First-principles data

SrPdCd2 (Cmcm) by r²SCAN => superconducting gap Δ 0.040 meV, London penetration length 51 nm, coherence length in the superconducting state 2200 nm, phonon-enhanced Sommerfeld coefficient 7.7 mJ/(K² mol of formula units), total DOS at the Fermi level (both spins) 0.57 per eV per atom, ħω_p 4.6 eV
WMo3 (Fm-3m) by r²SCAN => superconducting gap Δ 0.026 meV, London penetration length 31 nm, coherence length in the superconducting state 4900 nm, phonon-enhanced Sommerfeld coefficient 6.4 mJ/(K² mol of formula units), total DOS at the Fermi level (both spins) 0.50 per eV per atom, ħω_p 7.5 eV